Ba₄Al₅ (P6₃/mmc, #194) / DFT (r2SCAN) / rms displacement at 298 K (Ba, c): 0.123 Å / rms displacement at 298 K (Ba, perpendicular to c): 0.116 Å / rms displacement at 298 K (Al, c): 0.106 Å / rms displacement at 298 K (Al, perpendicular to c): 0.111 Å
amorphous HfSiO₄ with a crystalline W₃TiN₄ metal gate, with 7 interfacial O atoms per nm² / r2SCAN with HSE06 band edges (remark: a learned potential made the glass; doubtful) / hole barrier: 3.001 eV
CaCu₃Mn₃TiO₁₂ (Im3̄, #204), randomly mixed alloy / r2SCAN+U / mixing energy: -1.3 meV/atom / interaction parameter: -0.034 eV per shared site / net spin moment: 0.30 μB/atom / density: 5.54 g/cm³ / volume above Vegard's law: 0.0 %
macedonite (PbTiO₃), +2.25% shear deformation between [001] and [100] / DFT (r2SCAN) (remark: doubtful: two programs disagree under PBEsol) / static permittivity: 39.5; vs experimental value: unstrained PbTiO3 (tetragonal perovskite, P4mm): static permittivity = 200 (298 K)
rock-salt MgSe, uniaxial ε_[111] = -4.5%, ε⊥ = 0 / DFT (r2SCAN) (remark: without LO-TO splitting) / top optical phonon: 209 cm-1
SrLa₂W₂ReN₉ (P1̄, #2) / DFT (r2SCAN) / energy of formation: -1.00 eV/atom
CaPtSi₂ (Cmcm, #63) / DFT (r2SCAN) / unscreened plasma energy of free electrons: 3.83 eV / least unscreened plasma energy over polarisations: 2.77 eV / lowest plasmon: 16.37 eV / sunlight absorbed by an opaque piece: 48 % / daylight through a 10 nm film: 35 % / width of hyperbolic range: 0.00 eV
TlSe-type InGaSe2 (I4/mcm), electrons / r2SCAN + spin-orbit coupling (remark: The undoped crystal's own electrons and holes change the coefficient by 10 μV/K or more up to 10¹⁹ per cm³ at 300 K, up to 10²⁰ at 600 K and up to 10²⁰ at 900 K, and the second set's often at heavier doping and lower temperature too. Those values, of which some even have their sign reversed, hang on the overlap, and on giving electrons and holes the same relaxation time. r2SCAN can close a real gap. HSE06 gives these bands a gap of 0.10 eV) / Seebeck coefficient at 900 K (doping 1e+18 per cm³): 1 μV/K / Seebeck coefficient at 900 K (doping 1e+19 per cm³): -7 μV/K / Seebeck coefficient at 900 K (doping 1e+20 per cm³): -74 μV/K
YRhGaAl4 (P4/mmm) / DFT (r2SCAN) / mean Bader basin volume (Y): 15.2 Å³ / mean Bader basin volume (Rh): 37.4 Å³ / mean Bader basin volume (Ga): 23.6 Å³ / mean Bader basin volume (Al): 12.2 Å³
TaV₂W₂Si₁₀ (100) surface (C2, #5) / DFT (r2SCAN) / surface energy: 2.26 J/m2
MgCdSe2 (P-4m2) / r2SCAN's bands fitted to HSE06's (with spin-orbit coupling) / band gap of the bands used, in HSE06 with spin-orbit coupling: 2.36 eV
CsV2O5 (P21/c) / hybrid DFT (HSE06) / calculated band gap: 3.27 eV
Tb₆TcO₁₂ (R3̄, #148) / DFT (r2SCAN) (remark: 4f levels left out) / calculated band gap: 0.34 eV
Cr3Ir (Pm-3n), at 15 GPa / DFT (LDA) / density of states within about 0.2 eV of the Fermi level: 1.346 states/eV per atom
tetragonal Sr₂CaWO₆, lanthanum atom occupying a calcium lattice site, growth conditions giving the lowest defect formation energy / r2SCAN with HSE06 band edges (remark: further charges may be stable; The perfect crystal gains by a distortion that a defect or a carrier set off in another calculation, so it is probably unstable at 0 K, and these numbers are for the undistorted form) / formation energy with Fermi level in mid gap: -0.53 eV
C₁₁H₇AuIN (P1̄, #2) / r2SCAN+rVV10 / calculated least direct gap with spin-orbit coupling: 2.65 eV